Calculated properties

Zn₂InGaO₅ in P6₃/mmc, No. 194, at T = 600 K by r2SCAN meta-GGA → lattice thermal conductivity 10 W/m·K, κ_lat without phonon-isotope scattering 10 W/m·K, lattice thermal conductivity including grain-boundary scattering (100 nm grains) 6.4 W/m·K, phonon thermal diffusivity 3.1 mm²/s, isochoric heat capacity Cv 3.30 MJ/(m³ K), heat-capacity-weighted anharmonic linewidth-to-frequency ratio in percent 3.0
MgSnO₃ in R3c, No. 161, at T = 600 K by r2SCAN meta-GGA → lattice contribution to the thermal conductivity parallel to a 7.3 W/m·K, lattice thermal conductivity along [010] 7.3 W/m·K, κL along c 9.0 W/m·K
FeInF₆ in R3̄, No. 148, at T = 300 K by r2SCAN+U → lattice contribution to the thermal conductivity parallel to a 4.5 W/m·K, lattice thermal conductivity along [010] 4.5 W/m·K, κL along c 6.4 W/m·K
CaMn2Sb2 in P-3m1, at 300 K by r2SCAN+rVV10 → lattice contribution to the thermal conductivity parallel to a 6.0 W/m·K, lattice thermal conductivity along [010] 6.0 W/m·K, κL along c 5.4 W/m·K
Nd₂Ta₂O₇Cl₂ in C2/m, No. 12, at T = 600 K by r2SCAN meta-GGA → lattice contribution to the thermal conductivity parallel to a 2.3 W/m·K, lattice thermal conductivity along [010] 5.5 W/m·K, κL along c 2.4 W/m·K
BaY₂MnS₅ in I4/mcm, No. 140, at T = 300 K by r2SCAN meta-GGA → lattice thermal conductivity 1.2 W/m·K, κ_lat without phonon-isotope scattering 1.2 W/m·K, lattice thermal conductivity including grain-boundary scattering (100 nm grains) 1.0 W/m·K, phonon thermal diffusivity 0.68 mm²/s, isochoric heat capacity Cv 1.70 MJ/(m³ K), heat-capacity-weighted anharmonic linewidth-to-frequency ratio in percent 5.4
Ba₂SrBi₂ in Cmc2₁, No. 36, at T = 300 K by r2SCAN+rVV10 → lattice contribution to the thermal conductivity parallel to a 0.72 W/m·K, lattice thermal conductivity along [010] 0.51 W/m·K, κL along c 0.54 W/m·K
BaCo₃O₆ in C2/m, No. 12, at T = 300 K by r2SCAN+U → lattice thermal conductivity 26 W/m·K, κ_lat without phonon-isotope scattering 26 W/m·K, lattice thermal conductivity including grain-boundary scattering (100 nm grains) 19 W/m·K, phonon thermal diffusivity 11 mm²/s, isochoric heat capacity Cv 2.31 MJ/(m³ K), heat-capacity-weighted anharmonic linewidth-to-frequency ratio in percent 0.62
SrVTeO6 in P312, at 300 K by r2SCAN meta-GGA → lattice contribution to the thermal conductivity parallel to a 3.6 W/m·K, lattice thermal conductivity along [010] 3.6 W/m·K, κL along c 2.5 W/m·K
CmHBr2 in P63/mmc, at 300 K by r2SCAN+rVV10 → lattice contribution to the thermal conductivity parallel to a 12 W/m·K, lattice thermal conductivity along [010] 12 W/m·K, κL along c 1.1 W/m·K
rutile MgF₂, at T = 600 K by r2SCAN meta-GGA → lattice contribution to the thermal conductivity parallel to a 8.4 W/m·K, lattice thermal conductivity along [010] 8.4 W/m·K, κL along c 13 W/m·K
K₂Mg₃Cl₈ in C2/m, No. 12, at T = 300 K by r2SCAN+rVV10 → lattice thermal conductivity 1.6 W/m·K, κ_lat without phonon-isotope scattering 1.6 W/m·K, lattice thermal conductivity including grain-boundary scattering (100 nm grains) 1.3 W/m·K, phonon thermal diffusivity 1.1 mm²/s, isochoric heat capacity Cv 1.49 MJ/(m³ K), heat-capacity-weighted anharmonic linewidth-to-frequency ratio in percent 4.5
BeP₂ in C2/c, No. 15, at T = 300 K by r2SCAN meta-GGA → lattice contribution to the thermal conductivity parallel to a 91 W/m·K, lattice thermal conductivity along [010] 90 W/m·K, κL along c 79 W/m·K
NaAlW₂O₈ in C2/c, No. 15, at T = 300 K by r2SCAN meta-GGA → lattice thermal conductivity 1.8 W/m·K, κ_lat without phonon-isotope scattering 1.8 W/m·K, lattice thermal conductivity including grain-boundary scattering (100 nm grains) 1.6 W/m·K, phonon thermal diffusivity 0.85 mm²/s, isochoric heat capacity Cv 2.16 MJ/(m³ K), heat-capacity-weighted anharmonic linewidth-to-frequency ratio in percent 4.0
FeGe₂ in I4/mcm, No. 140, at T = 600 K by r2SCAN meta-GGA (remark: metallic, and in good metals electrons carry most of the heat; by PBEsol, their part is 16 W/(m K) at 300 K; the lattice part leaves out scattering by electrons, so may be too high) → lattice thermal conductivity 4.0 W/m·K, κ_lat without phonon-isotope scattering 4.0 W/m·K, lattice thermal conductivity including grain-boundary scattering (100 nm grains) 3.1 W/m·K, phonon thermal diffusivity 1.4 mm²/s, isochoric heat capacity Cv 2.85 MJ/(m³ K), heat-capacity-weighted anharmonic linewidth-to-frequency ratio in percent 2.9
CaAl2P2 in P63/mmc, at 600 K by r2SCAN meta-GGA → lattice thermal conductivity 7.5 W/m·K, κ_lat without phonon-isotope scattering 7.6 W/m·K, lattice thermal conductivity including grain-boundary scattering (100 nm grains) 5.8 W/m·K, phonon thermal diffusivity 4.0 mm²/s, isochoric heat capacity Cv 1.87 MJ/(m³ K), heat-capacity-weighted anharmonic linewidth-to-frequency ratio in percent 1.6
spinel Lu₂CdSe₄, at T = 600 K by r2SCAN+rVV10 → lattice thermal conductivity 1.8 W/m·K, κ_lat without phonon-isotope scattering 1.8 W/m·K, lattice thermal conductivity including grain-boundary scattering (100 nm grains) 1.1 W/m·K, phonon thermal diffusivity 1.2 mm²/s, isochoric heat capacity Cv 1.51 MJ/(m³ K), heat-capacity-weighted anharmonic linewidth-to-frequency ratio in percent 3.8
AgAlO2 in P63/mmc, at 300 K by r2SCAN meta-GGA → lattice contribution to the thermal conductivity parallel to a 46 W/m·K, lattice thermal conductivity along [010] 46 W/m·K, κL along c 38 W/m·K
zircon-type LuVO₄ in I4₁/amd, No. 141, at T = 600 K by r2SCAN meta-GGA → lattice thermal conductivity 3.5 W/m·K, κ_lat without phonon-isotope scattering 3.5 W/m·K, lattice thermal conductivity including grain-boundary scattering (100 nm grains) 3.0 W/m·K, phonon thermal diffusivity 1.2 mm²/s, isochoric heat capacity Cv 2.95 MJ/(m³ K), heat-capacity-weighted anharmonic linewidth-to-frequency ratio in percent 4.8
CsErZnSe₃ in Cmcm, No. 63, at T = 600 K by r2SCAN+rVV10 → lattice thermal conductivity 0.79 W/m·K, κ_lat without phonon-isotope scattering 0.80 W/m·K, lattice thermal conductivity including grain-boundary scattering (100 nm grains) 0.69 W/m·K, phonon thermal diffusivity 0.56 mm²/s, isochoric heat capacity Cv 1.41 MJ/(m³ K), heat-capacity-weighted anharmonic linewidth-to-frequency ratio in percent 4.2
BaCo₂(AsO₄)₂ in R3̄, No. 148, at T = 600 K by r2SCAN+U → lattice thermal conductivity 1.6 W/m·K, κ_lat without phonon-isotope scattering 1.6 W/m·K, lattice thermal conductivity including grain-boundary scattering (100 nm grains) 1.5 W/m·K, phonon thermal diffusivity 0.57 mm²/s, isochoric heat capacity Cv 2.89 MJ/(m³ K), heat-capacity-weighted anharmonic linewidth-to-frequency ratio in percent 5.3
AgPd₂S₃ in P3̄m1, No. 164, at T = 300 K by r2SCAN meta-GGA → lattice contribution to the thermal conductivity parallel to a 2.2 W/m·K, lattice thermal conductivity along [010] 2.2 W/m·K, κL along c 0.78 W/m·K
MnIn₂AlS₆ in C2/c, No. 15, at T = 300 K by r2SCAN meta-GGA → lattice thermal conductivity 1.8 W/m·K, κ_lat without phonon-isotope scattering 1.8 W/m·K, lattice thermal conductivity including grain-boundary scattering (100 nm grains) 1.1 W/m·K, phonon thermal diffusivity 1.0 mm²/s, isochoric heat capacity Cv 1.76 MJ/(m³ K), heat-capacity-weighted anharmonic linewidth-to-frequency ratio in percent 6.3
In₃AlN₄ in Cm, No. 8, at T = 600 K by r2SCAN meta-GGA → lattice contribution to the thermal conductivity parallel to a 21 W/m·K, lattice thermal conductivity along [010] 28 W/m·K, κL along c 22 W/m·K